First-principles data

- AgAsHgTe<sub>3</sub> in Cc: GGA-PBEsol unit cell volume (Z = 4) 667.8 Å³, volume per atom 27.82 Å³
- Zr2CrPt in Cmmm: GGA-PBEsol (remark: doubtful: it relaxed to a cell whose proportions differ from the given one's by over 8%) unit cell volume (8 atoms) 137.0 Å³, volume per atom 17.13 Å³
- BaSb in P63/mmc: GGA-PBEsol unit cell volume 165.6 Å³, number of atoms in the cell 4
- Mg2Al in Cmcm: GGA-PBEsol unit cell volume 241.2 Å³, number of atoms in the cell 12, volume per atom 20.10 Å³
- Sb<sub>3</sub>Te<sub>2</sub> in P-3m1: vdW-DF3-opt2 unit cell volume (30 atoms) 960.3 Å³
- Sc2GaTiO5 in P2/c: r2SCAN+U unit cell volume 925.9 Å³, number of atoms in the cell 72
- antiperovskite Mn3GaC in Pm-3m: DFT-LDA unit cell volume 51.82 Å³, number of atoms in the cell 5
- ordered CdS<sub>0.2</sub>Te<sub>0.8</sub> in Imm2: HSE06 hybrid DFT unit cell volume (20 atoms) 662.5 Å³, volume per atom 33.12 Å³
- Au4ZrS4 in I-42m: r2SCAN meta-GGA unit cell volume (18 atoms) 407.9 Å³
- Fe<sub>2</sub>PdTi<sub>3</sub> in P4/mmm: GGA-PBEsol unit cell volume 80.13 Å³, number of formula units Z 1
- PtAsTe in Pmn21: r2SCAN meta-GGA unit cell volume 134.1 Å³, number of atoms in the cell 6
- AgBr<sub>5</sub>ClCs<sub>2</sub>Ge in I4mm: DFT-LDA unit cell volume 588.1 Å³, number of atoms in the cell 20
- SeSi<sub>3</sub>Te<sub>3</sub>Y<sub>8</sub> in R-3m: r2SCAN+rVV10 unit cell volume (hexagonal axes) 1256 Å³, number of formula units Z 3, volume per atom 27.91 Å³
- Mg2AgAlTe4 in I-42m: vdW-DF-cx unit cell volume 515.3 Å³, number of atoms in the cell 16
- AlTi<sub>5</sub> in P-62m: GGA-PBEsol unit cell volume (Z = 1) 98.17 Å³, volume per atom 16.36 Å³
- GeNi<sub>2</sub> in P6<sub>3</sub>/mmc: GGA-PBEsol unit cell volume 68.59 Å³, number of formula units Z 2
- AlB<sub>3</sub>Sb<sub>4</sub> in Pm: r2SCAN meta-GGA unit cell volume 166.3 Å³, number of atoms in the cell 8, volume per atom 20.79 Å³
- Al<sub>4</sub>BaSi<sub>3</sub> in P4/mmm: GGA-PBE unit cell volume (8 atoms) 173.2 Å³
- δ-NTi: rev-vdW-DF2 unit cell volume 75.69 Å³, number of formula units Z 4
- HfPtS<sub>2</sub>Se<sub>2</sub> in C2/m: PBE+D3(BJ) unit cell volume 252.8 Å³, number of atoms in the cell 12
- Ge<sub>3</sub>O<sub>8</sub>Si in C2/m: GGA-PBEsol unit cell volume 216.4 Å³, number of formula units Z 2, volume per atom 9.015 Å³
- AgCuFeO<sub>4</sub> in C2/m: r2SCAN+U unit cell volume 327.6 Å³, number of atoms in the cell 28, volume per atom 11.70 Å³
- F<sub>6</sub>K<sub>2</sub>Ni in Fm-3m: GGA-PBEsol unit cell volume 522.9 Å³, number of atoms in the cell 36
- NaCl-type AlSb: GGA-PBE unit cell volume (8 atoms) 190.4 Å³, volume per atom 23.80 Å³
- HKTe in P2<sub>1</sub>/m: r2SCAN50+SOC unit cell volume 184.6 Å³, number of formula units Z 2, volume per atom 30.76 Å³
- Ba2ScC4 in I4/mmm: SevenNet-l3i5 (machine-learned potential) unit cell volume (Z = 2) 291.2 Å³
- Al<sub>3</sub>LiN<sub>6</sub>Si<sub>2</sub> in Pmc2<sub>1</sub>: HSE06 hybrid DFT unit cell volume (24 atoms) 238.6 Å³
- Al<sub>3</sub>MoZr<sub>2</sub> in R-3m: r2SCAN meta-GGA unit cell volume (hexagonal axes, Z = 3) 321.8 Å³
- beta-GaAlO3 in C2/m: MACE-MPA-0 (machine-learned potential) unit cell volume (Z = 4) 203.1 Å³
- CdCl<sub>6</sub>CuLi<sub>2</sub> in C2/c: r2SCAN+U unit cell volume (Z = 4) 885.6 Å³
- AlGe<sub>2</sub>LaO<sub>9</sub>Sr<sub>2</sub> in P3m1: r2SCAN meta-GGA unit cell volume (15 atoms) 165.0 Å³
- CaLi<sub>2</sub>Se<sub>2</sub> in P-3m1: r2SCAN+rVV10 unit cell volume 104.5 Å³, number of formula units Z 1, volume per atom 20.90 Å³